When RbRhUSe3 (space group Cmcm) is calculated with r2SCAN+rVV10, the mean Rb Bader volume is 26.5 Å3, the mean Rh Bader volume is 19.6 Å3, the mean U Bader volume is 19.3 Å3 and the mean Se Bader volume is 30.3 Å3.

When SrMnC (space group No. 129) is calculated with r2SCAN+rVV10, the mean Sr Bader volume is 25.3 Å3, the mean Mn Bader volume is 9.9 Å3 and the mean C Bader volume is 17.4 Å3.

We ran DFT (r2SCAN) on AuCdSb (space group No. 216) and found that its mean Au Bader volume is 24.2 Å3, its mean Cd Bader volume is 19.9 Å3 and its mean Sb Bader volume is 27.9 Å3.

When Gd2Co7-type La2Ni7 is calculated with DFT (r2SCAN), the mean La Bader volume is 19.3 Å3 and the mean Ni Bader volume is 13.3 Å3.

When Y5PtZn4 (space group No. 123) is calculated with DFT (r2SCAN), the mean Y Bader volume is 16.9 Å3, the mean Pt Bader volume is 30.0 Å3 and the mean Zn Bader volume is 27.1 Å3.

When Zr2Pt4Zn3 (space group No. 12) is calculated with DFT (r2SCAN), the mean Zr Bader volume is 12.4 Å3, the mean Pt Bader volume is 20.5 Å3 and the mean Zn Bader volume is 12.3 Å3.

We ran DFT (r2SCAN) on LaMgAu2Zn (space group No. 119) and found that its mean La Bader volume is 22.6 Å3, its mean Mg Bader volume is 6.5 Å3, its mean Au Bader volume is 30.6 Å3 and its mean Zn Bader volume is 18.4 Å3.

We ran DFT (r2SCAN) on La2BiCuS5 (space group No. 62) and found that its mean La Bader volume is 20.7 Å3, its mean Bi Bader volume is 21.3 Å3, its mean Cu Bader volume is 13.3 Å3 and its mean S Bader volume is 25.9 Å3.

When BaSrY4O8 (space group Pmc21) is calculated with DFT (r2SCAN), the mean Ba Bader volume is 22.0 Å3, the mean Sr Bader volume is 16.7 Å3, the mean Y Bader volume is 12.5 Å3 and the mean O Bader volume is 15.4 Å3.

When Zn2Cr5(PO4)6 (space group No. 2) is calculated with r2SCAN+U, the mean Zn Bader volume is 10.1 Å3, the mean Cr Bader volume is 8.3 Å3, the mean P Bader volume is 2.7 Å3 and the mean O Bader volume is 13.4 Å3.

We ran DFT (r2SCAN) on CaCu2Ge2 (space group No. 139) and found that its mean Ca Bader volume is 13.6 Å3, its mean Cu Bader volume is 15.1 Å3 and its mean Ge Bader volume is 21.2 Å3.

When Zr2Pd4Al3 (space group C2/m) is calculated with DFT (r2SCAN), the mean Zr Bader volume is 13.8 Å3, the mean Pd Bader volume is 22.9 Å3 and the mean Al Bader volume is 10.5 Å3.

When URhGa5 (space group No. 123) is calculated with DFT (r2SCAN), the mean U Bader volume is 20.7 Å3, the mean Rh Bader volume is 19.5 Å3 and the mean Ga Bader volume is 17.3 Å3.

We ran DFT (r2SCAN) on YAu2ZnAl2 (space group P-3m1) and found that its mean Y Bader volume is 15.9 Å3, its mean Au Bader volume is 31.5 Å3, its mean Zn Bader volume is 14.4 Å3 and its mean Al Bader volume is 9.2 Å3.

We ran DFT (r2SCAN) on BaNi3As3 (space group Pm-3n) and found that its mean Ba Bader volume is 26.1 Å3, its mean Ni Bader volume is 14.8 Å3 and its mean As Bader volume is 22.3 Å3.

When NH4In(HPO3)2 (space group P63mc) is calculated with r2SCAN+rVV10, the mean N Bader volume is 15.4 Å3, the mean H Bader volume is 4.7 Å3, the mean In Bader volume is 11.0 Å3, the mean P Bader volume is 3.7 Å3 and the mean O Bader volume is 16.4 Å3.

When Y3Rh2Cu (space group No. 164) is calculated with DFT (r2SCAN), the mean Y Bader volume is 15.2 Å3, the mean Rh Bader volume is 27.1 Å3 and the mean Cu Bader volume is 21.4 Å3.

When Rh5IrZn4 (space group No. 123) is calculated with DFT (r2SCAN), the mean Rh Bader volume is 15.4 Å3, the mean Ir Bader volume is 15.7 Å3 and the mean Zn Bader volume is 10.3 Å3.

When C9H8OS (space group No. 19) is calculated with r2SCAN+rVV10, the mean C Bader volume is 12.1 Å3, the mean H Bader volume is 6.3 Å3, the mean O Bader volume is 18.8 Å3 and the mean S Bader volume is 17.2 Å3.

We ran DFT (r2SCAN) on K4Ni(N3)6·2H2O (space group P-1) and found that its mean K Bader volume is 20.0 Å3, its mean Ni Bader volume is 9.2 Å3, its mean O Bader volume is 18.7 Å3, its mean N Bader volume is 14.1 Å3 and its mean H Bader volume is 2.2 Å3.

We ran DFT (r2SCAN) on ZrRhAu (space group No. 194) and found that its mean Zr Bader volume is 12.8 Å3, its mean Rh Bader volume is 19.3 Å3 and its mean Au Bader volume is 20.0 Å3.

We ran DFT (r2SCAN) on Cu2AuAl (space group No. 139) and found that its mean Cu Bader volume is 12.7 Å3, its mean Au Bader volume is 22.0 Å3 and its mean Al Bader volume is 7.0 Å3.

We ran r2SCAN+rVV10 on C12H9AuCl3N3 (space group No. 2) and found that its mean Au Bader volume is 19.3 Å3, its mean C Bader volume is 10.2 Å3, its mean N Bader volume is 12.1 Å3, its mean H Bader volume is 6.2 Å3 and its mean Cl Bader volume is 31.0 Å3.

When dimolybdenum nitride (space group No. 60) is calculated with DFT (r2SCAN), the mean Mo Bader volume is 14.1 Å3 and the mean N Bader volume is 8.4 Å3.